{"formula": "CsCuO", "sg": "No. 63", "xc": "r²SCAN + spin-orbit coupling", "remark": "The undoped crystal's own electrons and holes change the coefficient by 10 μV/K or more up to 10¹⁸ per cm³ at 900 K, and the second set's often at heavier doping and lower temperature too. Those values hang on the gap, and on giving electrons and holes the same relaxation time. r2SCAN usually makes a gap too narrow. HSE06 gives these bands a gap of 2.20 eV", "Seebeck coefficient at zero doping and T = 600 K [uV/K]": -117, "Seebeck coefficient at zero doping and T = 900 K [uV/K]": -86}
{"formula": "In5As3S3", "sg": "No. 25", "xc": "HSE06 + spin-orbit coupling", "Seebeck coefficient at zero doping and T = 600 K [uV/K]": -300, "Seebeck coefficient at zero doping and T = 900 K [uV/K]": -203}
{"formula": "Ca3BiP", "sg": "No. 62", "xc": "r²SCAN + spin-orbit coupling", "remark": "The undoped crystal's own electrons and holes change the coefficient by 10 μV/K or more up to 10¹⁸ per cm³ at 900 K, and the second set's often at heavier doping and lower temperature too. Those values hang on the gap, and on giving electrons and holes the same relaxation time. r2SCAN usually makes a gap too narrow", "Seebeck coefficient at zero doping and T = 600 K [uV/K]": -109, "Seebeck coefficient at zero doping and T = 900 K [uV/K]": -117}
{"formula": "BaSn", "sg": "No. 63", "xc": "r²SCAN + spin-orbit coupling", "remark": "The undoped crystal's own electrons and holes change the coefficient by 10 μV/K or more up to 10²⁰ per cm³ at 300 K, up to 10²⁰ at 600 K and up to 10²¹ at 900 K, and the second set's often at heavier doping and lower temperature too. Those values, of which some even have their sign reversed, hang on the overlap, and on giving electrons and holes the same relaxation time. r2SCAN can close a real gap. HSE06 gives these bands no gap", "Seebeck tensor component Saa at 300 K without doping [uV/K]": 4, "Seebeck tensor component Saa at 600 K without doping [uV/K]": 16, "Seebeck tensor component Saa at 900 K without doping [uV/K]": 28, "Sb (undoped, 300 K) [uV/K]": -56, "Sb (undoped, 600 K) [uV/K]": -115, "Sb (undoped, 900 K) [uV/K]": -150}
{"formula": "hexagonal GaTe", "sg": "P63/mmc", "xc": "HSE06 + spin-orbit coupling", "Seebeck coefficient at zero doping and T = 600 K [uV/K]": -63}
{"formula": "WO3", "sg": "No. 57", "xc": "r²SCAN + spin-orbit coupling", "Sb (undoped, 900 K) [uV/K]": -460, "intrinsic c-axis thermopower at 900 K [uV/K]": -711}
{"formula": "In3AsP2", "sg": "No. 9", "xc": "r²SCAN + spin-orbit coupling", "remark": "The undoped crystal's own electrons and holes change the coefficient by 10 μV/K or more up to 10¹⁸ per cm³ at 900 K, and the second set's often at heavier doping and lower temperature too. Those values hang on the gap, and on giving electrons and holes the same relaxation time. r2SCAN usually makes a gap too narrow. HSE06 gives these bands a gap of 1.02 eV", "Seebeck coefficient S of the undoped material in its most conductive direction at 600 K [uV/K]": -434, "Seebeck coefficient S of the undoped material in its most conductive direction at 900 K [uV/K]": -269, "intrinsic Seebeck coefficient along the second most conductive axis at 600 K [uV/K]": -449, "intrinsic Seebeck coefficient along the second most conductive axis at 900 K [uV/K]": -278, "intrinsic Seebeck coefficient along the least conductive principal axis at 600 K [uV/K]": -455, "intrinsic Seebeck coefficient along the least conductive principal axis at 900 K [uV/K]": -283}
{"formula": "Ga2SbP", "sg": "No. 115", "xc": "r²SCAN + spin-orbit coupling", "remark": "The undoped crystal's own electrons and holes change the coefficient by 10 μV/K or more up to 10¹⁸ per cm³ at 600 K and up to 10¹⁹ at 900 K, and the second set's often at heavier doping and lower temperature too. Those values, of which some even have their sign reversed, hang on the gap, and on giving electrons and holes the same relaxation time. r2SCAN usually makes a gap too narrow. HSE06 gives these bands a gap of 0.68 eV", "Seebeck coefficient at zero doping and T = 300 K [uV/K]": -227, "Seebeck coefficient at zero doping and T = 600 K [uV/K]": -149, "Seebeck coefficient at zero doping and T = 900 K [uV/K]": -106}